Computed values

| formula | space group | functional | energy of the self-trapped hole level above the valence band maximum [eV] | hole self-trapping energy [eV] |
|---|---|---|---|---|
| Mg2 O4 Si1 | Cmc2₁ | DFT-r2SCAN | 2.49 | 0.96 |